V2Ru3Cu (P4/mmm) was studied in DFT-PBEsol, where its resistivity times mean free path, ρλ (in the basal plane) equals 13.66 10⁻¹⁶ Ω m², its resistivity times mean free path, ρλ (along c) equals 20.80 10⁻¹⁶ Ω m², its Poisson's ratio (Hill average) equals 0.316, its longitudinal speed of sound in a polycrystal equals 6.375 km/s, its transverse speed of sound in a polycrystal equals 3.308 km/s and its elastic Debye temperature equals 469.9 K.